r²SCAN gives Sc₈Ru₂Au (space group Imm2, no. 44) a Sc 3d electron count per atom (filled states) of 1.9, a Sc 3d-band center vs. EF (occupied states) of -1.41 eV, a Ru 4d electron count per atom (filled states) of 7.6, a Ru 4d-band center vs. EF (occupied states) of -2.14 eV, an Au 5d electron count per atom (filled states) of 9.5 and an Au 5d-band center vs. EF (occupied states) of -5.24 eV.

r²SCAN gives HfTiCSb (space group P-3m1, no. 164) a Hf 5d electron count per atom (filled states) of 3.0, a Ti 3d electron count per atom (filled states) of 2.9, a Ti 3d-band center vs. EF (occupied states) of -2.38 eV, a C 2p electron count per atom (filled states) of 3.4, a C 2p-band center vs. EF (occupied states) of -3.64 eV and a Sb 5s electron count per atom (filled states) of 1.6.